changoite (Na2Zn(SO4)2·4H2O) / r²SCAN / bandgap pressure coefficient α_P: 106 meV/GPa / calculated hydrostatic deformation potential of the gap (dE_g/dlnV): -4.17 eV / calculated volume deformation potential of the minimum direct band gap: -4.67 eV / bulk modulus: 39.2 GPa
SrTl2SiO4 (Pmn2_1, #31) / r2SCAN+rVV10 / E above hull: 89 meV atom⁻¹ / E_coh: 5.11 eV per atom / density: 6.48 g/cm^3 / formation energy E_f calculated with spin–orbit coupling (SOC): -2.218 eV per atom
(0 0 1)-oriented AlSr3As3 surface (Cmce, #64) / r2SCAN+rVV10 / γ_surf: 0.56 J m-2
InB5O10H2 (C2, #5) / r²SCAN / n-type DOS effective mass: 1.2 mₑ / conduction-band effective DOS at 300 K: 3.4e+19 per cm³ / energy offset of the second conduction band from the first: 2.99 eV / hole effective mass: 8.1 mₑ / m*_DOS,h: 15 mₑ / 300 K effective density of valence-band states N_V: 1.4e+21 per cm³
InGaAsSb (P21/m) / HSE06 (remark: without LO-TO splitting) / ω_max(Γ): 220 cm-1
AlAgPdMg (F-43m, #216) / r²SCAN (remark: metallic, and in good metals electrons carry most of the heat) / B/G ratio: 2.58 / speed of longitudinal sound waves: 4.97 km/s / transverse wave speed c_T: 2.51 km/s / Debye-averaged speed of sound: 2.81 km/s / Debye characteristic temperature: 334 K / minimum lattice contribution to the thermal conductivity: 0.88 W/(m K)
Ir2PdO6 (P321, #150) / r²SCAN / formation enthalpy: -0.73 eV per atom
Ni3(PO4)(P2O7) (P21/c) / r2SCAN+U / average Ni Bader charge: 1.46 e / average P Bader charge: 3.86 e / average O Bader charge: -1.45 e
Sn2CoCa (Cmcm, #63) / r²SCAN / D(E_F) with spin-orbit interaction: 0.40 per eV per atom
Ca2ZnN2 (I4/mmm), Ca vacancy, in the growth that favours it most / r2SCAN with HSE06 band edges (remark: further charges may be stable) / charge-state +2 formation energy (E_F at the VB maximum): 3.71 eV / charge-state +1 formation energy (E_F at the VB maximum): 4.49 eV / charge-state 0 formation energy (E_F at the VB maximum): 5.50 eV / charge-state -2 formation energy (E_F at the VB maximum): 5.87 eV
ScLa3Te4 (Cmmm, #65) / r2SCAN+rVV10 (remark: metallic, and in good metals electrons carry most of the heat) / B/G ratio: 2.58 / speed of longitudinal sound waves: 3.84 km/s / transverse wave speed c_T: 1.94 km/s / Debye-averaged speed of sound: 2.17 km/s / Debye characteristic temperature: 205 K / minimum lattice contribution to the thermal conductivity: 0.43 W/(m K)
InBa2SbSe5 (Cmc2_1, #36), Mg substitutional on In, growth conditions most conducive to defect formation / r2SCAN+rVV10 with HSE06 band edges (remark: By its imaginary polar vibration the perfect crystal would distort at 0 K, and these numbers are for the undistorted form) / midgap formation energy: -0.10 eV
LuMnSi (Pnma) / r²SCAN / magnetic moment: 0.00 μB per atom
MgO (Fm-3m, #225), N substitutional on O neighboring a missing Mg atom / HSE06 (remark: N_O–v_Mg can rearrange into a lower defect; shallow levels aren't counted) / lowest stable charge state q_min: -3 e
NbFeB (Pmma) / r²SCAN / magnetic moment: 0.00 μB per atom
C9H11NO3S (P2_1/m, #11) / r2SCAN+rVV10 / electric field gradient V_zz at N: -7.14 ×10²¹ V/m² / asymmetry parameter of the electric field gradient at N: 0.34 / magnitude of the N quadrupole coupling constant: 3.53 MHz / N NQR frequency ν_NQR (highest line): 2.94 MHz / electric field gradient V_zz at S: -19.0 ×10²¹ V/m² / asymmetry parameter of the electric field gradient at S: 1
La3BS6 (Cmc21) / r²SCAN / B/G ratio: 2.63 / speed of longitudinal sound waves: 4.74 km/s / transverse wave speed c_T: 2.38 km/s / Debye-averaged speed of sound: 2.67 km/s / Debye characteristic temperature: 273 K / minimum lattice contribution to the thermal conductivity: 0.62 W/(m K)
Au3ZrMg2 (P4/mmm, #123) / r²SCAN / shortest Mg–Au bond length: 2.83 Å / shortest Zr–Au bond length: 2.96 Å
Zr3Pd4Cu2 (C2/m) / r²SCAN / real part of the dielectric function at 633 nm: 9.4 / ε_2 at 633 nm: 19
rutile VO2 (P42/mnm) / MN15-L / N(E) within ~0.2 eV of E_F: 0.418 states/eV per atom / electron spin polarization in an energy window around E_F: 100 % / maximum site-projected spin moment: 1.256 Bohr magnetons
amorphous Al75Hf25 oxynitride with 12% N / r2SCAN+rVV10 (remark: a learned potential made the glass) / average BEC of Al: 2.84 e / average BEC of Hf: 4.54 e / average BEC of N: -2.50 e / average BEC of O: -2.09 e
sillenite-type Bi12GeO20, native Bi interstitial / r2SCAN with HSE06 band edges (remark: further charges may be stable) / number of unpaired spins in charge state +3: 0.00 / number of unpaired spins in charge state +2: 1 / number of unpaired spins in charge state +1: 0.00
WLa2C2 (P4_2/mnm, #136) / r²SCAN / mean atomic volume: 18.2 Å³ per atom
CrGa2InSe6 (C2/c, #15) / r²SCAN / electron effective mass along a direction 8° from [100]: 0.90 mₑ / electron effective mass along b: 1.1 mₑ / electron mass 8° off the ab-plane normal: 5.0 mₑ
GdFe4P12 (Im-3) / r²SCAN / Gd magnetic moment: 7.01 Bohr magnetons / Fe magnetic moment: -0.17 Bohr magnetons
NiVP2O8 (P2_1/m, #11), temp. 600 K / r2SCAN+U / a-axis lattice thermal conductivity: 5.5 W/(m K) / lattice thermal conductivity κ_l in the b direction: 4.5 W/(m K) / lattice thermal conductivity κ_l in the c direction: 4.8 W/(m K)
Al2Ge2O7 (C2/c), interstitial Ge, in the growth that favours it most / r2SCAN with HSE06 band edges (remark: further charges may be stable) / charge-state +3 formation energy (E_F at the VB maximum): -4.19 eV / charge-state +2 formation energy (E_F at the VB maximum): -2.83 eV / charge-state +1 formation energy (E_F at the VB maximum): 1.51 eV / charge-state 0 formation energy (E_F at the VB maximum): 4.43 eV
Zn2SnSiBi4 (I-4, #82) / PET-OMAD-S (machine-learned potential) / lowest zone-center optical phonon frequency (negative if imaginary): 28.41 cm-1
HfZr3STe7 (P3m1) / LDA / N(E) within ~0.4 eV of E_F: 0.338 states/eV per atom
InCd2Pd3 (Cmmm, #65) / r²SCAN / 5p-projected electron count per In site in the occupied bands: 2.4 / barycentre of the filled part of the In 5p band referenced to the Fermi energy: -3.54 eV
Sc2CuGa3 (Pmm2) / r²SCAN / elastic constant C44: 74.6 GPa / elastic constant C55: 72.0 GPa / elastic constant C66: 72.2 GPa
Ti3LiN4 (Cmmm, #65) / r²SCAN / mean atomic volume: 9.3 Å³ per atom